First-principles data

Within DFT (PBE), tetragonal Mn₂SrSi₂ (space group I4/mmm) (transition: Néel) is found to have an energy of disordered spins above the order of 143 meV per spin, a share of their size that disordered spins keep of 97 % and a change of pressure as the spins disorder of -0.2 GPa.
trigonal Mn₂Bi₂Se₅ (space group P3̄m1) (transition: Néel) was studied in r2SCAN meta-GGA, where its energy of disordered spins above the order equals 3 meV per spin, its share of their size that disordered spins keep equals 100 % and its change of pressure as the spins disorder equals 0.0 GPa.